Calculated properties

crystal, space group, system, method, remark, result
tetragonal Cu₃AsS₄, -, "S vacancy (V_S), at the allowed chemical potentials that minimize its formation energy", r2SCAN with HSE06 band edges, further charges may be stable, ΔHf (EF = E_VBM + Eg/2) 0.92 eV
VZnAs₂S₆, C2, -, r2SCAN+rVV10, -, highest magnetic moment on any atom 2.26 Bohr magnetons; magnetization 0.00 T; FM stabilisation energy against the most favourable competing order -26 meV per magnetic atom
InBiRb₂Te₄, I4̄2m, -, r2SCAN+rVV10, -, centroid of the occupied In 5s PDOS (E_VBM = 0) -5.97 eV; indium 5p occupation number per atom 1.8; tellurium 5s occupation number per atom 1.8; centroid of the occupied Te 5s PDOS (E_VBM = 0) -10.62 eV; tellurium 5p occupation number per atom 4.6; centroid of the occupied Te 5p PDOS (E_VBM = 0) -2.07 eV
a-Ge₀.₈Si₀.₂O₂/GaN heterojunction, -, -, r2SCAN with hybrid band edges, a learned potential made the glass, hole barrier height 2.588 eV